tetragonal InAg5Sr [I-4m2]
functional: DFT (r2SCAN)
density of states at the Fermi energy: 0.36 per eV per atom

rhombohedral In4AuIr2 [R-3m]
functional: DFT (r2SCAN)
density of states at the Fermi energy: 0.44 per eV per atom

La2Y3Pd2 [C2/m]
functional: DFT (r2SCAN)
density of states at the Fermi energy: 0.89 per eV per atom

orthorhombic Pd4Mg9Sc11 [Cmmm]
functional: DFT (r2SCAN)
density of states at the Fermi energy: 0.91 per eV per atom

monoclinic PtCuSe4 [P2/m]
functional: DFT (r2SCAN)
density of states at the Fermi energy: 0.42 per eV per atom

rhombohedral ZrSrAs2 [R-3m]
functional: r2SCAN+rVV10
density of states at the Fermi energy: 0.11 per eV per atom

trigonal CuNa2Cs3F9 [P-3m1]
functional: DFT (r2SCAN)
density of states at the Fermi energy: 0.66 per eV per atom

orthorhombic NiLa5Ge2 [Pbam]
functional: DFT (r2SCAN)
density of states at the Fermi energy: 0.51 per eV per atom

tetragonal GaPd2Sc3 [P4/mmm]
functional: DFT (r2SCAN)
density of states at the Fermi energy: 0.63 per eV per atom

NiRh4Al5 [P4/mmm]
functional: DFT (r2SCAN)
density of states at the Fermi energy: 0.33 per eV per atom

monoclinic ZnCaGe2 [P2_1/m]
functional: DFT (r2SCAN)
density of states at the Fermi energy: 0.20 per eV per atom

Hf2Pt9Sb [P4/mmm]
functional: DFT (r2SCAN)
density of states at the Fermi energy: 0.28 per eV per atom

tetragonal Ga16Co3La4 [P4/mmm]
functional: DFT (r2SCAN)
density of states at the Fermi energy: 0.19 per eV per atom

rhombohedral Fe4CoLa2Sr3O15 [R-3m]
functional: r2SCAN+U
density of states at the Fermi energy: 0.096 per eV per atom

BaEuPBr [R3m]
functional: r2SCAN+rVV10
density of states at the Fermi energy: 0.40 per eV per atom

tetragonal V2AlO4 [I4_1/amd]
functional: r2SCAN+U
density of states at the Fermi energy: 0.12 per eV per atom

tetragonal AlIn2Mg [I-4m2]
functional: DFT (r2SCAN)
density of states at the Fermi energy: 0.38 per eV per atom

Co6Ge2B [Amm2]
functional: DFT (r2SCAN)
density of states at the Fermi energy: 0.58 per eV per atom

triclinic In2ZnAu9 [P-1]
functional: DFT (r2SCAN)
density of states at the Fermi energy: 0.26 per eV per atom

monoclinic Al9Cu3Y2 [C2/c]
functional: DFT (r2SCAN)
density of states at the Fermi energy: 0.34 per eV per atom

NbNi3Si2 [C2/m]
functional: DFT (r2SCAN)
density of states at the Fermi energy: 0.66 per eV per atom

Zr2FeZn [P4/mmm]
functional: DFT (r2SCAN)
density of states at the Fermi energy: 0.72 per eV per atom

rhombohedral GaIrCaBa [R3m]
functional: r2SCAN+rVV10
density of states at the Fermi energy: 0.60 per eV per atom

monoclinic InNi2Y4Ge4 [C2/m]
functional: DFT (r2SCAN)
density of states at the Fermi energy: 0.30 per eV per atom